DFT results

Au3NiPb4Sc4 in P63mc by r²SCAN → crystallographic density D_x 10.49 g/cm^3, E_hull (compound itself excluded from the hull) 93 meV atom⁻¹, atomization energy per atom 4.06 eV/atom, total DOS at the Fermi energy 0.32 per eV per atom
Sr8Y in I4/mmm by r²SCAN → elastic modulus c11 29.1 GPa, elastic modulus c12 -0.1 GPa, elastic modulus c13 10.2 GPa, elastic modulus c33 24.0 GPa, elastic modulus c44 12.4 GPa, elastic modulus c66 0.9 GPa
InO4Sb in P21/c, interstitial Sb, optimal growth conditions for forming the defect by r²SCAN with HSE06 band edges → defect formation energy of the +3 charge state for E_F at the valence band edge -3.05 eV, defect formation energy of the +2 charge state for E_F at the valence band edge -0.52 eV, defect formation energy of the +1 charge state for E_F at the valence band edge 2.12 eV, defect formation energy of the 0 charge state for E_F at the valence band edge 4.83 eV
Ca3ZnMnO6 in R-3c, at 600 K by r²SCAN+U → frequency below which phonons contribute 50% of κ_L 80 cm^-1, frequency below which phonons contribute 90% of κ_L 357 cm^-1
CaFe4LaSi4 in P4/mmm by r²SCAN → elastic tensor component C33 133.2 GPa, elastic tensor component C44 75.12 GPa, Hill-averaged Poisson ratio 0.221, aggregate compressional wave velocity V_P 6.193 km s⁻¹, polycrystalline transverse sound velocity 3.705 km s⁻¹, Debye temperature from elastic constants 486.9 K
InSbSe in Cm by r²SCAN+rVV10 → B/G 1.69, v_l 3.18 km s⁻¹, transverse wave speed c_T 1.83 km s⁻¹, average sound velocity 2.03 km s⁻¹, characteristic Debye temperature Θ 196 K, lower limit of lattice thermal conductivity 0.40 W/m-K
LaOPZn in P4/nmm, hole-type charge carriers by r²SCAN+SOC (remark: The undoped crystal's own electrons and holes change the coefficient by 10 μV/K or more up to 10¹⁸ per cm³ at 900 K, and the second set's often at heavier doping and lower temperature too. Those values hang on the gap, and on giving electrons and holes the same relaxation time. r2SCAN usually makes a gap too narrow. HSE06 gives these bands a gap of 1.40 eV) → S (300 K, doping 1e+18 cm⁻³) 540 μV K⁻¹, S (300 K, doping 1e+19 cm⁻³) 346 μV K⁻¹, S (300 K, doping 1e+20 cm⁻³) 175 μV K⁻¹, S (300 K, doping 1e+21 cm⁻³) 44 μV K⁻¹
Rb2PbSnBr6 in P21/c by r²SCAN+rVV10 → E(VB) − E(VB−1) 0.56 eV
FeHf2Pd in P4/mmm by r²SCAN → fractional change in magnetic moment per fractional change in volume 1.87, B 153 GPa
Pn-3m Ag2O(110) on Ia-3 Sc2O3(110) by r²SCAN+rVV10 with HSE06 band edges → band offset VBM(Ag2O) − VBM(Sc2O3) 0.881 eV, band offset CBM(Ag2O) − CBM(Sc2O3) -3.77 eV
Cu2SeSiTe2 in Cmc21, interstitial Co atom by r²SCAN, against HSE06's band edges → E_C − E_D 0.58 eV, acceptor CTL w.r.t. VBM 0.92 eV, ionization energy of the deepest defect level, measured from the nearer band edge 0.43 eV
Y4Ga2O9 in P21/c, O vacancy, site 4e at 0.32 0.73 0.39 by DD-RSH-CAM (remark: further charges may be stable) → (2+/0) charge transition level above the VBM 4.23 eV, (2+/0) charge transition level below the CBM 2.66 eV
Hf3VRh4 in I4/mmm, on the lattice of Nb3VRh4 by r²SCAN → calculated energy band gap 0.00 eV
Br6KPuSc in P-31c by r²SCAN+rVV10 → formation energy per atom -1.91 eV/atom
Ba2Br2MgS2 in I4/mmm by r²SCAN+rVV10 shifted to the HSE06 gap → static refractive index n(0) 2.03, high-frequency dielectric constant 4.11, n(589 nm) 2.09, Δn (long-wavelength limit) 0.022, birefringence at 589 nm 0.024, V_d 24
glassy La0.2Al0.2O0.6, Fe at the Al position, average over sites, Fermi level at the valence band maximum, μ_Fe from bcc Fe and μ_Al from fcc Al by r²SCAN (remark: the same calculation in HSE06 failed its lab check; a learned potential made the glass) → formation energy in charge state +1 3.59 eV, formation energy in charge state 0 4.30 eV, formation energy in charge state -1 6.96 eV, formation energy in charge state -2 10.71 eV